{"formula": "ilmenite-type AgSbO₃", "xc": "r2SCANh, of the electrons alone, at long wavelengths", "birefringence": 0.044, "refractive index": 1.998}